DFT results

Task: estimate the r²SCAN result for CuGaSeS (space group Cc).
Answer: NLO coefficient d_powder 31.3 pm/V, largest nonlinear optical coefficient d with fundamental and second harmonic polarised in the same direction 61.2 pm/V and nonlinear optical Miller delta δ_M 0.079 pm/V

Q: What does r²SCAN give for caesium zinc phosphate (space group Pna21, orthorhombic)?
A: The NLO coefficient d_powder is 0.74 pm/V, the largest nonlinear optical coefficient d with fundamental and second harmonic polarised in the same direction is 1.07 pm/V and the nonlinear optical Miller delta δ_M is 0.182 pm/V.

Q: What does r²SCAN give for SrAl2Sb2O7 (space group R32)?
A: The NLO coefficient d_powder is 1.73 pm/V, the largest nonlinear optical coefficient d with fundamental and second harmonic polarised in the same direction is 2.51 pm/V and the nonlinear optical Miller delta δ_M is 0.142 pm/V.

Q: What does r²SCAN give for BaSrCaSeO6 (space group F-43m, cubic)?
A: The NLO coefficient d_powder is 0.45 pm/V, the largest nonlinear optical coefficient d with fundamental and second harmonic polarised in the same direction is 0.62 pm/V, the real part of the refractive index is 1.931 and the nonlinear optical Miller delta δ_M is 0.022 pm/V.

Task: estimate the r²SCAN result for Ca3Ti2O7 (calcium titanium oxide) (space group Imm2, orthorhombic).
Answer: NLO coefficient d_powder 4.54 pm/V, largest nonlinear optical coefficient d with fundamental and second harmonic polarised in the same direction 5.89 pm/V and nonlinear optical Miller delta δ_M 0.082 pm/V

Q: What does r²SCAN give for Ag2ZnScF7 (silver zinc scandium fluoride) (space group Imm2, orthorhombic)?
A: The NLO coefficient d_powder is 0.14 pm/V, the largest nonlinear optical coefficient d with fundamental and second harmonic polarised in the same direction is 0.19 pm/V and the nonlinear optical Miller delta δ_M is 0.034 pm/V.

Task: estimate the r²SCAN result for CsNbB2O6 (space group Pmn21).
Answer: NLO coefficient d_powder 0.56 pm/V, largest nonlinear optical coefficient d with fundamental and second harmonic polarised in the same direction 1.31 pm/V and nonlinear optical Miller delta δ_M 0.050 pm/V

Q: What does r²SCAN give for MgHg2Te3 (space group Cmc21)?
A: The NLO coefficient d_powder is 80.6 pm/V, the largest nonlinear optical coefficient d with fundamental and second harmonic polarised in the same direction is 162 pm/V and the nonlinear optical Miller delta δ_M is 0.172 pm/V.

Q: What does r²SCAN give for Ba7SrTi8O24 (barium strontium titanium oxide) (space group I4mm, tetragonal)?
A: The NLO coefficient d_powder is 12.4 pm/V, the largest nonlinear optical coefficient d with fundamental and second harmonic polarised in the same direction is 14.8 pm/V and the nonlinear optical Miller delta δ_M is 0.140 pm/V.

Task: estimate the r²SCAN result for BiRhS (bismuth rhodium sulfide) (space group P213, cubic).
Answer: NLO coefficient d_powder 162 pm/V, largest nonlinear optical coefficient d with fundamental and second harmonic polarised in the same direction 222 pm/V, real part of the refractive index 4.953 and nonlinear optical Miller delta δ_M 0.012 pm/V

Task: estimate the r²SCAN result for ZnGa2SiAs4 (space group I-42m).
Answer: NLO coefficient d_powder 83.6 pm/V, largest nonlinear optical coefficient d with fundamental and second harmonic polarised in the same direction 114 pm/V and nonlinear optical Miller delta δ_M 0.076 pm/V

Task: estimate the r²SCAN result for Cu2InAlTe4 (copper indium aluminum telluride) (space group I-4, tetragonal).
Answer: NLO coefficient d_powder 80.4 pm/V, largest nonlinear optical coefficient d with fundamental and second harmonic polarised in the same direction 110 pm/V and nonlinear optical Miller delta δ_M 0.115 pm/V